{"formula": "Fe5Co6In", "sg": "No. 71", "case": "(001) plane strained biaxially by -0.8%", "xc": "PBEsol", "longest distance from Fe to its first shell of neighbours [Å]": 2.853, "strain normal to the (001) plane [%]": 0.594}